AlAs (aluminium arsenide) (Pa-3)
functional: DFT (LDA)
unit-cell volume: 327.7 Å³
number of atoms in the cell: 16
volume per atom: 20.48 Å³

GaMn2Cr (P4/mmm)
functional: DFT-r2SCAN
remark: doubtful
volume of the unit cell (4 atoms): 58.10 Å³